* AlCu₃Sc₂ in P6₃/mmc, hexagonal: r²SCAN electron occupation of the 3d subshell per scandium atom 1.9, occupied Sc 3d band centre relative to E_F -1.88 eV, electron occupation of the 3d subshell per copper atom 9.7, occupied Cu 3d band centre relative to E_F -3.38 eV, electron occupation of the 3p subshell per aluminum atom 3.0, occupied Al 3p band centre relative to E_F -2.75 eV
* P₈Sr₅ in C2/m, monoclinic: r2SCAN+rVV10 highest principal lattice thermal conductivity (LTC) at 300 K from an r2SCAN phonon BTE calculation 3.40 W/m·K
* LaZn (110) [Pm-3m]/Si₃Ge (112) [P-4m2] [diamond structure (110)]: r2SCAN+rVV10 with HSE06 band edges (remark: this method failed a lab check: a barrier's change between two metals on one substrate) n-type Schottky barrier height 0.33 eV, p-type Schottky barrier height 0.50 eV
* RbNaAg2Te2 in P-3m1: TASK average electron effective mass 0.18 m0
* CrO₆TiW in P4₂nm, tetragonal, absolute temperature 300 K: r2SCAN+U frequency at which the normalised accumulated lattice thermal conductivity for 100 nm crystallites reaches 50% 108 cm⁻¹, frequency at which the normalised accumulated lattice thermal conductivity for 100 nm crystallites reaches 90% 276 cm⁻¹
* CsSrBr2Cl in P4/mmm: HSE06 calculated bandgap 5.62 eV
* Gd₂O₂Pb in I4/mmm, tetragonal: r²SCAN formation energy from the elements -2.72 eV atom⁻¹
* AlN/AlGaN (Al fraction 0.6875) heterojunction on AlN(10−10): HSE06+SOC conduction band offset of the second layer with respect to the first layer -0.486 eV, calculated E_g(first layer) 5.64 eV, calculated E_g(second layer) 4.86 eV